Computed values

compound & space group & theory & result \\
\hline
HfTe2 & P-3m1 & rev-vdW-DF2 & cell volume V (3 atoms) 89.39 Å³ \\
W$_{3}$Ru & P2/m & PET-OMAD-S (machine-learned potential) & cell volume V (4 atoms) 60.80 Å³ \\